Simulation summary

revTPSS gives Mo3Zn2N [P4132] a density ρ of 9.35 g/cc and a total DOS at the Fermi energy of 0.54 per eV per atom.
r2SCAN meta-GGA gives Y4PdPt3 [Pm, #6] (remark: metallic, and in good metals electrons carry most of the heat) a bulk/shear modulus ratio of 3.13, a P-wave velocity VP of 3.91 km s⁻¹, a transverse sound velocity of 1.85 km s⁻¹, a Debye sound velocity vD of 2.08 km s⁻¹, a T_Debye of 221 K and a glass limit of κ_lat of 0.54 W/(m K).
r2SCAN+rVV10 predicts that C22H12MnO8 [P-1, #2] has an E_above_hull of 188 meV atom⁻¹, a cohesive energy of the solid of 5.62 eV atom⁻¹ and a density ρ of 1.85 g/cc.
r2SCAN with HSE06 band edges gives a silicon-for-aluminum substitution (SiAl) in tialite (aluminium titanate) (remark: further charges may be stable) a no-phonon line energy for hole trapping by the defect in charge state 0 of 3.75 eV, a Franck–Condon shift for hole capture at charge 0 of 0.86 eV, a ⟨ħω⟩ (h⁺ capture, initial q = 0) of 93 meV, a lower-bound estimate of the Huang–Rhys parameter S for hole trapping in charge state 0 of 9.2, a classical nonradiative hole-trapping barrier (defect charge 0 before capture) of 2.45 eV and an Eem (radiative h⁺ capture, initial charge 0) of 2.90 eV.
r2SCAN meta-GGA predicts that Ge2AlTaO6 [R-3m] has a ΔEf of -2.2 eV atom⁻¹.
r2SCAN+U+rVV10 predicts that CrO(OH) [R3m] has an electric field gradient Vzz at Cr of 1.32 ×10²¹ V/m², a Cr quadrupolar asymmetry parameter ηQ of 0.35, a magnitude of the Cr quadrupole coupling constant of 4.80 MHz, a highest nuclear quadrupole resonance frequency of chromium of 2.45 MHz, an electric field gradient Vzz at H of 1.46 ×10²¹ V/m² and a H quadrupolar asymmetry parameter ηQ of 0.00.
r2SCAN meta-GGA gives scheelite-type hafnium orthosilicate a density ρ of 7.71 g/cc, an energy above the convex hull of competing phases of 71 meV atom⁻¹ and a cohesive energy of the solid of 7.11 eV atom⁻¹. When it is measured, the density is 7.76 g/cm³ (scheelite type).
rVV10 gives GaAlNAs [R3m] (remark: doubtful: it includes the strain energy of another functional's geometry) a ΔEf of -0.3 eV atom⁻¹.
HSE06 hybrid DFT predicts that Cs2KSn2Br7 [I4/mmm] has a calculated electronic band gap of 1.4 eV.
r2SCAN meta-GGA predicts that BaLa2Pt3Sn3 [R32] has a ΔEf of -1.0 eV atom⁻¹.
HSE06 with spin–orbit coupling predicts that Pt5PbSi [P4/mmm, #123] has an intrinsic Seebeck coefficient at 300 K of 0 μV K⁻¹, an intrinsic Seebeck coefficient at 600 K of 1 μV K⁻¹ and an intrinsic Seebeck coefficient at 900 K of -1 μV K⁻¹.
r2SCAN meta-GGA predicts that Ti2V2Al [C2/m] has a magnetic moment of 0.0 Bohr magnetons per atom.
r2SCAN meta-GGA gives La2SeSF2 [P4mm, #99] an rms vibrational amplitude of fluorine in the c direction at 298 K of 0.096 Å and a F RMS displacement ⊥ c at 298 K of 0.102 Å.
r2SCAN meta-GGA predicts that BaAs2O6 [P6_3/mcm, #193] (at 600 kelvin) has a κL,a of 7.7 W/(m K), a lattice contribution to the b-axis thermal conductivity of 7.7 W/(m K) and a lattice part of the thermal conductivity along c of 3.2 W/(m K).
r2SCAN meta-GGA gives La2Rh3In5 [Cmc21] a calculated electronic band gap of 0.0 eV.
r2SCAN meta-GGA gives CaZn3Al2 [P6/mmm] a magnitude of the Zn quadrupole coupling constant of 3.01 MHz, a highest nuclear quadrupole resonance frequency of zinc of 0.827 MHz, an electric field gradient Vzz at Al of -1.55 ×10²¹ V/m², an Al quadrupolar asymmetry parameter ηQ of 0.00, a magnitude of the Al quadrupole coupling constant of 5.50 MHz and a highest nuclear quadrupole resonance frequency of aluminum of 1.65 MHz.
r2SCAN+rVV10 predicts that K2SiSe3 [C2/m, #12] has an average K Bader charge of 0.83 e, an average Si Bader charge of 2.24 e and an average Se Bader charge of -1.30 e.
r2SCAN+rVV10 gives Pnma Sr3GeO(010) on P21/c TaON(100) a work of separation per unit area of 1.92 J m⁻², a shortest interatomic distance across the interface of 1.97 Å and an interface dipole of -2.73 eV.
r2SCAN meta-GGA predicts that Ta3Nb4Mo4 [C2/m] has a density of states at the Fermi level with spin-orbit coupling of 0.87 per eV per atom.
r2SCAN meta-GGA gives Mg3Pd2Sn [Cmmm, #65] a real part ε1 of the complex permittivity for 633 nm light of -3.9 and an imaginary dielectric function ε2(633 nm) of 23.
r2SCAN meta-GGA gives Ba2In7Si [P-4m2, #115] a density ρ of 6.25 g/cc.
r2SCAN meta-GGA predicts that NpTeO6 [R-3, #148] has a Bader volume averaged over Np sites of 14.1 Å³, a Bader volume averaged over Te sites of 8.4 Å³ and a Bader volume averaged over O sites of 14.9 Å³.
r2SCAN+U+rVV10 shifted to the HSE06 gap predicts that BaCrSn2Cl8 [P-1, #2] has a photon energy at which the direct absorption coefficient reaches 1 μm⁻¹ of 3.89 eV, a calculated offset of the absorption onset above the band gap of 0.72 eV, a photon energy at which the direct absorption coefficient reaches 10 μm⁻¹ of 5.25 eV, an α_dir(589 nm) of 0.00 per μm and a maximum theoretical PV efficiency for a 0.5-micrometer-thick absorber (direct absorption only) of 0.2 %.
r2SCAN+rVV10 predicts that CrTi2Se6 [C2/m, #12] has a C44 of 24.2 GPa, a C55 of 23.0 GPa, a C66 of 18.6 GPa, a C15 of 12.8 GPa, a C25 of 1.0 GPa and a C35 of 21.3 GPa.